Calculated properties

Calculations on orthorhombic Mn-Fe-Pt compound Mn4FePt3 (space group Pmmm) with r2SCAN meta-GGA (remark: another spin order may be lower) yield a total spin moment per formula unit of 19.55 μB.
Calculations on monoclinic mercury telluride (HgTe6) (space group C2) with r2SCAN meta-GGA yield a total spin moment per formula unit of 0.00 μB.
Calculations on monoclinic barium yttrium germanide (BaYGe2) (space group P21/c) with r2SCAN meta-GGA yield a total spin moment per formula unit of 0.00 μB.
With r2SCAN meta-GGA, we obtain for Ba3PbMn3O10 (space group Cmc21) a total spin moment per formula unit of 0.00 μB.
Calculations on Li6Ce2BiAs3 (space group Cm) with r2SCAN meta-GGA (remark: another spin order may be lower) yield a total spin moment per formula unit of 1.97 μB.
With r²SCAN+rVV10, we obtain for cubic neptunium telluride (Np3Te4) (space group I-43d) a total spin moment per formula unit of 13.00 μB.
Calculations on MoCo3Ge4 (space group R3) with DFT (PBEsol) yield a total spin moment per formula unit of 0.45 μB.
Calculations on rhombohedral titanium manganese oxide (TiMnO3) (space group R3c) with LDA+U yield a total spin moment per formula unit of 0.00 μB.
With r2SCAN meta-GGA, we obtain for tetragonal Ge2 O7 Y2 (space group P41212) a total spin moment per formula unit of 0.00 μB.
With r2SCAN meta-GGA, we obtain for trigonal manganese indium aluminum oxide (Mn4In3Al2O14) (space group P321) (remark: another spin order may be lower) a total spin moment per formula unit of 15.00 μB.
With r2SCAN meta-GGA, we obtain for trigonal La1 N1 O2 Th1 (space group P3m1) a total spin moment per formula unit of 0.00 μB.
Calculations on monoclinic Cu1 O4 Pd1 Pt1 Tl1 (space group C2/m) with HSE06+D3 yield a total spin moment per formula unit of 0.00 μB.
Calculations on monoclinic Ba3 Ga3 Mn3 Pd2 Pt1 (space group Cm) with r2SCAN meta-GGA (remark: another spin order may be lower) yield a total spin moment per formula unit of 11.98 μB.
With DFT (PBEsol), we obtain for tetragonal Cr-Ni compound CrNi5 (space group P4/mmm) (remark: another spin order may be lower) a total spin moment per formula unit of 2.08 μB.
Calculations on tetragonal Ti-Zn compound TiZn (space group P4/mmm) with r2SCAN meta-GGA (remark: other calculations of this phase find no net moment) yield a total spin moment per formula unit of 0.85 μB.
With r²SCAN+rVV10, we obtain for cubic cesium niobium oxide (CsNbO3) (space group Fd-3m) a total spin moment per formula unit of 0.00 μB.
With r2SCAN meta-GGA, we obtain for orthorhombic Eu2 H1 N3 Ti1 (space group Immm) a total spin moment per formula unit of 12.00 μB.
With MS2, we obtain for ScCo2Sn (space group Fm-3m) (remark: other calculations of this phase find no net moment) a total spin moment per formula unit of 1.11 μB.
Calculations on monoclinic rubidium plutonium bromide (Rb3PuBr6) (space group P21/c) with r²SCAN+rVV10 yield a total spin moment per formula unit of 5.0 μB.
Calculations on Ba6Ni5O15 (space group R32) with r²SCAN+U yield a total spin moment per formula unit of 2.00 μB.
With r2SCAN meta-GGA, we obtain for AcHfF7 (space group R3) a total spin moment per formula unit of 0.00 μB.
With WC, we obtain for cubic Gd-Ru compound GdRu3 (space group Pm-3m) (remark: another spin order may be lower) a total spin moment per formula unit of 6.03 μB.
With AM05, we obtain for Sc4CoCu3 (space group P4/mmm) a total spin moment per formula unit of 0.15 μB.
With HSE06 hybrid DFT, we obtain for tetragonal S1 Te1 Zn2 (space group P-4m2) a total spin moment per formula unit of 0.00 μB.
Calculations on rhombohedral magnesium chromium hydride (MgCrH6) (space group R-3) with MS-PBEl (remark: another spin order may be lower) yield a total spin moment per formula unit of 2.31 μB.
Calculations on monoclinic cesium copper chloride (Cs3CuCl5) (space group C2/c) with r²SCAN+rVV10 (remark: the magnetic order is undecided) yield a total spin moment per formula unit of 1.00 μB.
With r²SCAN+U, we obtain for rhombohedral B1 Co1 O3 (space group R-3c) a total spin moment per formula unit of 0.00 μB.
With r2SCAN meta-GGA, we obtain for monoclinic nickel selenide (NiSe) (space group P21/c) a total spin moment per formula unit of 0.00 μB.
Calculations on monoclinic francium vanadium telluride (FrVTe2) (space group C2/c) with HSE06 hybrid DFT yield a total spin moment per formula unit of 2.0 μB.
With DFT (PBE), we obtain for orthorhombic manganese cobalt boride (MnCoB) (space group Fmmm) a total spin moment per formula unit of 2.26 μB.
With r²SCAN+U, we obtain for HgCr2O4 (space group Fd-3m) a total spin moment per formula unit of 6.00 μB.
With r²SCAN+D4, we obtain for orthorhombic CdSeO3·H2O (space group Ama2) a total spin moment per formula unit of 0.00 μB.